First-principles data

With PBEsol+DMFT, we obtain for Co2Pt2NiAl (C2/m, #12) (uniaxially strained by +1.5% along [001]) a Sommerfeld parameter γ of 67.38 mJ/(mol K²). With PBEsol+DMFT, we obtain for TiCr2AlC2 (P63/mmc) (+1% uniaxial strain along [0001]) a Sommerfeld parameter γ of 17.598 mJ/(mol K²). Calculations on NbCoNiAl (F-43m, #216) ((001) biaxial strain, ε = -0.5%) with PBEsol+DMFT yield a Sommerfeld parameter γ of 17.364 mJ/(mol K²). With PBEsol+DMFT, we obtain for Ti3GaC (Pm-3m, #221) a Sommerfeld parameter γ of 8.550 mJ/(mol K²). Calculations on RbVTe3 (C2221) with PBEsol+DMFT yield a Sommerfeld parameter γ of 4.010 mJ/(mol K²). With PBEsol+DMFT, we obtain for ScFe2Ga4 (I4/mmm, #139) (4 GPa) a Sommerfeld parameter γ of 95.13 mJ/(mol K²). With PBEsol+DMFT, we obtain for Hf2Mn3Fe (R-3m, #166) a Sommerfeld parameter γ of 46.080 mJ/(mol K²). Calculations on NbCo2Sn (Fm-3m, #225) with PBEsol+DMFT yield a Sommerfeld parameter γ of 31.720 mJ/(mol K²). Calculations on Ni4Cu3 (I4/mmm) (+0.75% biaxial strain in the (001) plane) with PBEsol+DMFT yield a Sommerfeld parameter γ of 64.834 mJ/(mol K²). With PBEsol+DMFT, we obtain for YMn2Ga2C (P4/mmm) a Sommerfeld parameter γ of 52.410 mJ/(mol K²). Calculations on Ti4CO (P2/m, #10) with PBEsol+DMFT yield a Sommerfeld parameter γ of 17.580 mJ/(mol K²). With PBEsol+DMFT, we obtain for Zr8Co2N (C2/m, #12) a Sommerfeld parameter γ of 29.71 mJ/(mol K²). Calculations on Hf3TaNi2 (Fmm2, #42) with PBEsol+DMFT yield a Sommerfeld parameter γ of 10.668 mJ/(mol K²). With PBEsol+DMFT, we obtain for CoRu6 (R-3m, #166) a Sommerfeld parameter γ of 28.987 mJ/(mol K²). With PBEsol+DMFT, we obtain for Hf2VAl (P4/mmm, #123) a Sommerfeld parameter γ of 27.344 mJ/(mol K²). Calculations on CaRuGa2 (P4/mmm, #123) with PBEsol+DMFT yield a Sommerfeld parameter γ of 3.280 mJ/(mol K²). With PBEsol+DMFT, we obtain for NiSbSn (R-3m, #166) ((0001) biaxial strain, ε = -0.5%) a Sommerfeld parameter γ of 3.975 mJ/(mol K²). Calculations on Pd6SbTe2 (I4mm, #107) ((001) biaxial strain, ε = +0.5%) with PBEsol+DMFT yield a Sommerfeld parameter γ of 8.838 mJ/(mol K²). Calculations on TiMoSi (Ima2) with PBEsol+DMFT yield a Sommerfeld parameter γ of 3.996 mJ/(mol K²). With PBEsol+DMFT, we obtain for CrTa4NbB6 (P2/m) (on the lattice of CrTa4NbC6) a Sommerfeld parameter γ of 8.45 mJ/(mol K²). With PBEsol+DMFT, we obtain for Ta4Mo (I4/m, #87) a Sommerfeld parameter γ of 13.095 mJ/(mol K²). With PBEsol+DMFT, we obtain for Mn2FeCo (I4/mmm, #139) a Sommerfeld parameter γ of 28.504 mJ/(mol K²). Calculations on Nb2Fe3Co (P63/mmc) with PBEsol+DMFT yield a Sommerfeld parameter γ of 36.222 mJ/(mol K²). Calculations on BaVS3 (Cmc21, #36) with PBEsol+DMFT yield a Sommerfeld parameter γ of 26.865 mJ/(mol K²).